{"formula": "K3AgS2", "sg": "Ibam", "xc": "r2SCAN+rVV10", "unit cell volume [Å³]": 742.1, "number of atoms in the cell": 24, "volume per atom [Å³]": 30.92}
{"formula": "Ca5PbS6", "sg": "#12", "xc": "r2SCAN", "unit cell volume [Å³]": 571.0, "number of atoms in the cell": 24}
{"formula": "Ag2ZnBi", "sg": "P4/mmm", "xc": "r2SCAN", "unit cell volume [Å³]": 80.52, "number of formula units Z": 1}
{"formula": "CrAsS", "sg": "#29", "xc": "r2SCAN", "unit cell volume [Å³]": 210.4, "number of atoms in the cell": 12}